| Compound | Symmetry | Functional | Remark | Result |
|---|---|---|---|---|
| Pb2Se3 | R-3m, rhombohedral | HSE06 | doubtful: it includes the strain energy of another functional's geometry | ΔH_f -0.23 eV per atom |
| La3Ag3Au2 | P-62m | r2SCAN | - | reflectance (λ = 450 nm) 46 %; reflectance (λ = 550 nm) 54 %; reflectance (λ = 633 nm) 56 %; reflectance (λ = 650 nm) 56 % |